Computed values

r2SCAN+rVV10 gives Ba2PdBi2 (C2/m) an average volume per atom of 33.5 A^3/atom.

DFT (r2SCAN) predicts that Zr8Co3Zn (No. 21) has a Curie point of 157 K, a mean-field transition temperature T_MF of 243 K, a Θ_CW of 238 K and a bandwidth of spin-wave excitations of 195 meV.

DFT-LDA predicts that a (010)-oriented TiAl5 surface (No. 65) (12.5 Å thick film) has an E_vac − E_F of 4.45 eV.

DFT (r2SCAN) predicts that CoRh2Ir (No. 139) has a shear modulus of elasticity of 153 GPa, an elastic modulus of 385 GPa, a Poisson's ratio of 0.26, a calculated density of 14.3 g cm⁻³, a K of 271 GPa and a Ranganathan–Ostoja-Starzewski anisotropy index of 0.47.

hybrid DFT (HSE06) gives BiVO4 (No. 63) an onset energy of strong light absorption (abs. coeff. 10/μm) of 3.768 eV, a reflectance at 589 nm of 14.88 %, a real part of the complex refractive index at 589 nm of 2.256, a 589 nm extinction coefficient of 0.000, a real part of the complex refractive index at 193 nm of 2.357 and a 193 nm extinction coefficient of 1.206. Measurements on BiVO4 (phase not stated) find a refractive index of 2.45 (single crystal, at 670 nm, mean refractive index).

DFT (r2SCAN) predicts that a Br_{O} center in scandium-oxygen glass (40 at.% Sc and 60 at.% O) (averaged over sites) (remark: the same calculation in HSE06 failed its lab check; a learned potential made the glass) has an E(+/0) - E_VBM of 3.81 eV and an E(0/-) - E_VBM of 4.16 eV.

hybrid DFT (HSE06) predicts that Al2B4NAs5 (No. 8) has a calculated electronic band gap of 0.62 eV.

r2SCAN+rVV10 predicts that SrSc2Se4 (No. 63) has an elastic stiffness C44 of 28.1 GPa, an elastic stiffness C55 of 36.4 GPa and an elastic stiffness C66 of 49.6 GPa.

MS-B86bl gives LaScGa2 (P4/mmm) a DOS near E_F (about ±0.4 eV) of 0.613 states/eV per atom.

r2SCAN+rVV10 shifted to the HSE06 gap predicts that C9H12O5 (No. 4) has a RI at 589 nm (vibration direction 3° from a) of 1.57, an index of refraction along b at a wavelength of 589 nm of 1.59 and a 589 nm index of refraction with vibration direction nearly normal to (001) of 1.62.

DFT (r2SCAN) predicts that Mn3FeN (Cmmm) has an average volume per atom of 12.1 A^3/atom.

DFT (r2SCAN) gives YScGeSe (R3m) an Y 4d PDOS at E_F (states/eV/Y atom) of 0.16, a Sc 3d PDOS at E_F (states/eV/Sc atom) of 0.18, a Ge 4s PDOS at E_F (states/eV/Ge atom) of 0.00, a Ge 4p PDOS at E_F (states/eV/Ge atom) of 0.15 and a Se 4p PDOS at E_F (states/eV/Se atom) of 0.041.

DFT (r2SCAN) predicts that Sc5MgCu4 (No. 123) has a Sc 3d PDOS at E_F (states/eV/Sc atom) of 0.84 and a Cu 3d PDOS at E_F (states/eV/Cu atom) of 0.11.

r2SCAN, Reuss's bound at 300 K gives CrZn5 (No. 65) a B_R (300 K, r2SCAN) of 85.1 GPa.

DFT (r2SCAN) predicts that CsRbLiInH6 (No. 156) (+1.6% (0001) biaxial strain) (remark: without LO-TO splitting) has a highest optical phonon frequency at Γ of 1363 1/cm.

DFT (r2SCAN) predicts that Mg2Hf3TiCo2Ni4Sb6 (P3m1) has a bulk elastic modulus of 124 GPa.

DFT (PBEsol) gives Ti2Cu3 (No. 129) a magnetic moment of 0.06 μB/atom.

r2SCAN+rVV10 gives BiTeSe (No. 12) a mean net atomic charge of Bi from Bader analysis of 0.98 e, a mean net atomic charge of Te from Bader analysis of -0.24 e and a mean net atomic charge of Se from Bader analysis of -0.74 e.

DFT (r2SCAN) predicts that Sr2TaIr4Ge3 (P-4m2) has a bulk elastic modulus of 130 GPa.

DFT (r2SCAN) gives BaCaZn2Ga2 (No. 164) a ρλ along the worst axis of 27.0 ×10⁻¹⁶ Ω m².

DFT (r2SCAN) gives Y2FeAuC (No. 123) an electric field gradient V_zz at Y of -16.1 ×10²¹ V/m², an asymmetry parameter of the electric field gradient at Y of 0.15, an electric field gradient V_zz at Fe of -12.6 ×10²¹ V/m², an asymmetry parameter of the electric field gradient at Fe of 0.00, an electric field gradient V_zz at C of -2.13 ×10²¹ V/m² and an asymmetry parameter of the electric field gradient at C of 0.00.

r2SCAN+rVV10 predicts that CdICl (No. 11) has an in-plane m_e* of 0.32 m₀, a density of states effective mass for electrons of 0.33 m₀, an effective density of states in the conduction band at 300 K of 4.8e+18 cm⁻³, a ΔE to next CB of 0.46 eV, a hole mass of 0.76 m₀ and a hole mass m_h along the layers of 0.58 m₀.

r2SCAN+rVV10 gives K3TeCl (No. 11) a calculated density of 2.40 g cm⁻³, an energy above the lowest-energy combination of other phases of 56 meV/atom and an atomization energy per atom of 2.90 eV atom⁻¹.

DFT (r2SCAN) predicts that V2Ru5Ir (No. 8) has a λ_dip (reflectance) of 670 nm and a reflectance at the dip of 65 %.

r2SCAN+U shifted to the HSE06 gap gives Ca2MnTiO6 (No. 14) a direct-transition absorption onset at α = 1 × 10⁴ cm⁻¹ of 3.23 eV, a calculated absorption onset relative to the band gap of 0.08 eV, a direct-transition absorption onset at α = 10 × 10⁴ cm⁻¹ of 3.46 eV, a linear absorption coefficient (direct transitions, 589 nm) of 0.00 per μm and an ideal solar cell efficiency η (thickness L = 0.5 μm, direct absorption) of 2.6 %.

DFT (r2SCAN) gives Ba3Zn2In2Sn4 (P-3m1) a calculated density of 5.79 g cm⁻³.

r2SCAN+rVV10 with HSE06 band edges predicts that a Li_{Cd} center in CdGaSbS (No. 160) (at the chemical potential limit most favorable to the defect) has a defect formation energy of the 0 charge state for E_F at the valence band edge of 0.74 eV and a defect formation energy of the -1 charge state for E_F at the valence band edge of 0.77 eV.

r2SCAN+D3(BJ) predicts that LuH2I (No. 166) has a calculated electronic band gap of 1.76 eV.

DFT (r2SCAN) predicts that LaCuOTe (No. 129) has an electric field gradient V_zz at La of 10.5 ×10²¹ V/m², an asymmetry parameter of the electric field gradient at La of 0.00, a magnitude of e²qQ/h at the La site of 52.5 MHz, a La NQR frequency ν_NQR (highest line) of 11.2 MHz, an electric field gradient V_zz at Cu of -0.50 ×10²¹ V/m² and an asymmetry parameter of the electric field gradient at Cu of 0.00.

DFT (r2SCAN) predicts that gamma-Ge3N4 (Fd-3m) (at 600 K) has an upper cut-off frequency enclosing 50% of the integrated spectral thermal conductivity κ(ω) of 83 1/cm and an upper cut-off frequency enclosing 90% of the integrated spectral thermal conductivity κ(ω) of 246 1/cm.

r2SCAN+rVV10 predicts that Nb17Se3S4 (No. 99) has an average volume per atom of 17.9 A^3/atom.

PET-OMAD-S (machine-learned potential) gives MgTiIrIn (F-43m) a longitudinal wave speed c_L in a polycrystal of 4.443 km/s, a polycrystalline shear wave velocity of 1.897 km/s and an elastic-constant Debye temperature T_D of 251.3 K.